Calculated properties

Crystal	Space group	System	Method	Result
C10H12N4O4	P21	-	r2SCAN+rVV10	electrons per atom (filled shells, C 2p) 2.5; band centre from the valence band top (filled shells, C 2p) -5.52 eV; electrons per atom (filled shells, H 1s) 0.6; band centre from the valence band top (filled shells, H 1s) -5.77 eV; electrons per atom (filled shells, O 2p) 4.7; band centre from the valence band top (filled shells, O 2p) -3.25 eV
Zr2CrAu	Fm-3m	-	r2SCAN	computed band gap 0.00 eV
SrIrCu2	R-3m	-	r2SCAN	mean Bader basin volume (Sr) 19.9 Å³; mean Bader basin volume (Ir) 28.0 Å³; mean Bader basin volume (Cu) 16.0 Å³
NiFe3Cr2(PO4)6	P1	-	r2SCAN+U shifted to the HSE06 gap	computed onset above band gap 0.00 eV; onset of direct absorption at 10 per μm 1.55 eV; direct absorption at 589 nm 9.1 per μm; efficiency of an ideal solar cell 0.5 μm thick by direct absorption 30.8 %
Y3InSe2	Immm	-	r2SCAN+rVV10	electrons per atom (filled shells, Se 4p) 4.6; band centre from the Fermi level (filled shells, Se 4p) -4.66 eV
Y2AuGa2	C2/m	-	r2SCAN	states at Fermi level with spin-orbit coupling 0.39 per eV per atom
AgVP2S6	P2/c	(110) surface, ending in half a plane of S over S, Ag, P, half a plane of S and S, from the bulk band edges	HSE06	surface ionization energy 6.44 eV
Ca2PtZn5	Cmcm	-	r2SCAN	elastic constant (C44) 7.8 GPa; elastic constant (C55) 32.1 GPa; elastic constant (C66) 22.3 GPa
Mg4RhZn	I4/mcm	-	r2SCAN	nearest neighbours (Mg–Rh) 2.68 Å; nearest neighbours (Rh–Zn) 2.77 Å
Na3CuTi2S6	C2/m	-	r2SCAN	formation energy -1.32 eV/atom
Sr2NiO3Cl	-	(100) film, about 8 Å thick, with V for the outermost Ni	HSE06	computed band gap 2.02 eV
CuAuS4	P2/c	mobile holes (h⁺)	HSE06 + spin-orbit coupling	highest power factor over relaxation time (300 K) 7.5 ×10¹⁰ W/(m K² s); highest power factor over relaxation time (600 K) 27 ×10¹⁰ W/(m K² s); highest power factor over relaxation time (900 K) 49 ×10¹⁰ W/(m K² s)